DFT results

Q: What does r2SCAN meta-GGA give for Li3Ga2 (space group R-3m)?
A: The near-Fermi-level density of states (DOS, window half-width ≈ 0.2 eV) is 0.177 states/eV per atom.

Q: What does DFT (PBE) give for hexagonal BiNaK$_2$ (space group #194)?
A: The calculated energy gap is 0.00 eV.

Task: estimate the phonons alone in PBEsol, at 300 K result for cubic AlPdLi$_2$ (space group #216).
Answer: electron mean free path λ (300 K) 11.8 nm

Q: What does r2SCAN+U fit to orders, mean field give for KPdCrF6 (space group P4/nmm)?
A: The T$_C$^MFA (total-energy mapping) is 150 K.